Ag$_2$HgGeTeS$_3$ in Cm, No. 8 by r2SCAN+rVV10 => bulk over shear modulus 3.29, longitudinal sound speed 3.36 km/s, transverse sound speed 1.56 km/s, mean sound speed 1.76 km/s, Debye temperature 181 K, minimum lattice thermal conductivity 0.43 W/(m K)
Y$_3$Ni$_4$P$_4$ in Immm, No. 71 by r2SCAN meta-GGA (remark: metallic, and in good metals electrons carry most of the heat) => bulk over shear modulus 1.57, longitudinal sound speed 6.56 km/s, transverse sound speed 3.84 km/s, mean sound speed 4.26 km/s, Debye temperature 510 K, minimum lattice thermal conductivity 1.3 W/(m K)
BaZn$_2$Al$_4$ in Cmmm, No. 65 by r2SCAN meta-GGA (remark: metallic, and in good metals electrons carry most of the heat) => bulk over shear modulus 2.49, longitudinal sound speed 4.45 km/s, transverse sound speed 2.28 km/s, mean sound speed 2.55 km/s, Debye temperature 278 K, minimum lattice thermal conductivity 0.67 W/(m K)
paraelectric thiourea (CH$_4$N$_2$S) by r2SCAN+rVV10 => bulk over shear modulus 2.34, longitudinal sound speed 3.57 km/s, transverse sound speed 1.86 km/s, mean sound speed 2.09 km/s, Debye temperature 285 K, minimum lattice thermal conductivity 0.86 W/(m K)
K$_2$Ce(PO$_4$)$_2$ in I4$_1$/amd, No. 141 by r2SCAN meta-GGA => bulk over shear modulus 3.26, longitudinal sound speed 5.67 km/s, transverse sound speed 2.65 km/s, mean sound speed 2.98 km/s, Debye temperature 352 K, minimum lattice thermal conductivity 0.96 W/(m K)
Ag$_3$ZnF$_7$ in Cm, No. 8 by r2SCAN meta-GGA => bulk over shear modulus 3.56, longitudinal sound speed 3.67 km/s, transverse sound speed 1.66 km/s, mean sound speed 1.87 km/s, Debye temperature 233 K, minimum lattice thermal conductivity 0.68 W/(m K)
RbZn$_2$(BO$_3$)Cl$_2$ in R32, No. 155 by r2SCAN meta-GGA => bulk over shear modulus 2.46, longitudinal sound speed 4.27 km/s, transverse sound speed 2.19 km/s, mean sound speed 2.45 km/s, Debye temperature 262 K, minimum lattice thermal conductivity 0.62 W/(m K)
SrMg$_{11}$Pt in C2/m, No. 12 by r2SCAN meta-GGA (remark: metallic, and in good metals electrons carry most of the heat) => bulk over shear modulus 2.11, longitudinal sound speed 4.79 km/s, transverse sound speed 2.58 km/s, mean sound speed 2.88 km/s, Debye temperature 301 K, minimum lattice thermal conductivity 0.68 W/(m K)
NiSe (nickel selenide) in R-3m, No. 166 by r2SCAN+rVV10 (remark: metallic, and in good metals electrons carry most of the heat) => bulk over shear modulus 2.11, longitudinal sound speed 3.42 km/s, transverse sound speed 1.84 km/s, mean sound speed 2.05 km/s, Debye temperature 235 K, minimum lattice thermal conductivity 0.58 W/(m K)
CaMg$_5$Bi$_4$ in P-3m1, No. 164 by r2SCAN+rVV10 => bulk over shear modulus 1.96, longitudinal sound speed 3.46 km/s, transverse sound speed 1.90 km/s, mean sound speed 2.12 km/s, Debye temperature 207 K, minimum lattice thermal conductivity 0.43 W/(m K)
Cu2OCl2 in Fddd by r2SCAN meta-GGA => bulk over shear modulus 3.02, longitudinal sound speed 3.83 km/s, transverse sound speed 1.83 km/s, mean sound speed 2.06 km/s, Debye temperature 236 K, minimum lattice thermal conductivity 0.62 W/(m K)
Sr$_3$CaN$_2$ in C2/m, No. 12 by r2SCAN+rVV10 (remark: metallic, and in good metals electrons carry most of the heat) => bulk over shear modulus 2.54, longitudinal sound speed 3.70 km/s, transverse sound speed 1.88 km/s, mean sound speed 2.11 km/s, Debye temperature 207 K, minimum lattice thermal conductivity 0.45 W/(m K)
RhPt$_2$Zn$_6$ in C2/m, No. 12 by r2SCAN meta-GGA (remark: metallic, and in good metals electrons carry most of the heat) => bulk over shear modulus 2.67, longitudinal sound speed 4.33 km/s, transverse sound speed 2.17 km/s, mean sound speed 2.43 km/s, Debye temperature 301 K, minimum lattice thermal conductivity 0.83 W/(m K)
Zn2In3Ga4 in C2/m by r2SCAN meta-GGA (remark: metallic, and in good metals electrons carry most of the heat) => bulk over shear modulus 7.00, longitudinal sound speed 3.01 km/s, transverse sound speed 1.04 km/s, mean sound speed 1.18 km/s, Debye temperature 129 K, minimum lattice thermal conductivity 0.38 W/(m K)
Mg$_2$P$_2$Se$_6$ in R-3, No. 148 by r2SCAN+rVV10 => bulk over shear modulus 1.52, longitudinal sound speed 3.59 km/s, transverse sound speed 2.13 km/s, mean sound speed 2.35 km/s, Debye temperature 243 K, minimum lattice thermal conductivity 0.53 W/(m K)
PrPtAl in Pnma, No. 62 by r2SCAN meta-GGA (remark: metallic, and in good metals electrons carry most of the heat) => bulk over shear modulus 3.75, longitudinal sound speed 3.90 km/s, transverse sound speed 1.73 km/s, mean sound speed 1.95 km/s, Debye temperature 210 K, minimum lattice thermal conductivity 0.53 W/(m K)
Rb3SbS3 in P213 by r2SCAN+rVV10 => bulk over shear modulus 2.00, longitudinal sound speed 2.91 km/s, transverse sound speed 1.59 km/s, mean sound speed 1.78 km/s, Debye temperature 164 K, minimum lattice thermal conductivity 0.33 W/(m K)
La5Sn3Cl in P63/mcm by r2SCAN meta-GGA (remark: metallic, and in good metals electrons carry most of the heat) => bulk over shear modulus 1.68, longitudinal sound speed 3.95 km/s, transverse sound speed 2.27 km/s, mean sound speed 2.52 km/s, Debye temperature 239 K, minimum lattice thermal conductivity 0.48 W/(m K)
Y$_2$Bi$_2$O in C2/m, No. 12 by r2SCAN+rVV10 (remark: metallic, and in good metals electrons carry most of the heat) => bulk over shear modulus 1.90, longitudinal sound speed 3.51 km/s, transverse sound speed 1.95 km/s, mean sound speed 2.17 km/s, Debye temperature 220 K, minimum lattice thermal conductivity 0.48 W/(m K)
Ti$_{19}$O$_{30}$ in P1, No. 1 by r2SCAN+U => bulk over shear modulus 2.59, longitudinal sound speed 7.92 km/s, transverse sound speed 4.00 km/s, mean sound speed 4.49 km/s, Debye temperature 603 K, minimum lattice thermal conductivity 1.8 W/(m K)
RbYMgTe$_3$ in Cmcm, No. 63 by r2SCAN+rVV10 => bulk over shear modulus 1.67, longitudinal sound speed 2.93 km/s, transverse sound speed 1.69 km/s, mean sound speed 1.88 km/s, Debye temperature 171 K, minimum lattice thermal conductivity 0.33 W/(m K)
C$_3$H$_{12}$NNaO$_8$P$_2$ in P-1, No. 2 by r2SCAN+rVV10 => bulk over shear modulus 2.25, longitudinal sound speed 5.18 km/s, transverse sound speed 2.73 km/s, mean sound speed 3.06 km/s, Debye temperature 441 K, minimum lattice thermal conductivity 1.4 W/(m K)
Sc6BiP2S3 in C2/m by r2SCAN meta-GGA (remark: metallic, and in good metals electrons carry most of the heat) => bulk over shear modulus 1.51, longitudinal sound speed 6.13 km/s, transverse sound speed 3.63 km/s, mean sound speed 4.02 km/s, Debye temperature 444 K, minimum lattice thermal conductivity 1.0 W/(m K)
CaTaVIr$_2$ in I-4m2, No. 119 by r2SCAN meta-GGA (remark: metallic, and in good metals electrons carry most of the heat) => bulk over shear modulus 3.00, longitudinal sound speed 4.54 km/s, transverse sound speed 2.18 km/s, mean sound speed 2.45 km/s, Debye temperature 272 K, minimum lattice thermal conductivity 0.69 W/(m K)